According to GAM, orthorhombic SnInHf₄ (Cmmm, no. 65) has a D(E) averaged from about 0.2 eV below to about 0.2 eV above E_F of 0.540 states/eV per atom.
According to r²SCAN, a sheet of HfBiTe (two layers, turned 180°, Te over Hf) has a D(E) averaged from about 0.2 eV below to about 0.2 eV above E_F of 0.433 states/eV per atom.